Computed values

L21 MgNi2Sn by PET-OMat-S (machine-learned potential) → unit cell volume 234.3 Å³, number of formula units Z 4
KHg2O2I [P6222] by r2SCAN+rVV10 → unit cell volume 437.9 Å³, number of atoms in the cell 18
rock-salt CsF [Fm-3m] by DFT-r2SCAN → cell volume V (8 atoms) 219.2 Å³
Pd4Au3Bi [I4/mmm] by DFT-r2SCAN → cell volume V (16 atoms) 274.6 Å³, volume per atom 17.16 Å³
Pd3Cu [P63/mmc] by DFT-r2SCAN → cell volume (8 atoms) 113.3 Å³
GeTi2C2Sn [P3m1] by MACE-MPA-0 (machine-learned potential) → cell volume V 100.3 Å³, number of formula units Z 1
MgZnO2 [R-3m] by r2SCAN+D3(BJ) → unit cell volume (hexagonal axes) 112.6 Å³, number of formula units Z 3
TaGe [F-43m] by RPBE → volume of the unit cell 205.7 Å³, number of formula units Z 4
ordered NbSe0.75S1.25 [Cm] by r2SCAN+rVV10 → unit cell volume (24 atoms) 493.5 Å³
Ti4ZrN4 [I4/m] by DFT-r2SCAN → unit cell volume (18 atoms) 199.1 Å³
TaCoAs [Pnma] by DFT-PBE → conventional cell volume 168.5 Å³, number of formula units Z 4, volume per atom 14.04 Å³
TaVMoRu [F-43m] by vdW-DF2 → volume of the unit cell 258.7 Å³, number of atoms in the cell 16
Cs2NaGaSb2 [Ibam] by DFT-PBE → unit cell volume (24 atoms) 931.0 Å³
ZrSi2N4 [I-4] by DFT-r2SCAN → unit-cell volume 165.1 Å³, number of formula units Z 2
W2MoSi5Ge [C2] by DFT-PBEsol → volume of the unit cell 243.9 Å³, number of formula units Z 2
rutile hafnium dioxide by PET-MAD-S 1.6 (machine-learned potential) → unit cell volume (6 atoms) 75.15 Å³